| Crystal | Symmetry | Theory | ΔE_hull [meV atom⁻¹] | Atomization energy per atom [eV atom⁻¹] | Electronic DOS g(EF) [per eV per atom] | Bare linear specific-heat coefficient γb [mJ/(mol K²)] | Mass density [g cm⁻³] | E_form (SOC) [eV atom⁻¹] |
|---|---|---|---|---|---|---|---|---|
| thorium tin carbide (Th₃SnC) | Cmcm | r2SCAN meta-GGA | 30 | 6.23 | 0.74 | 8.70 | 10.46 | -0.505 |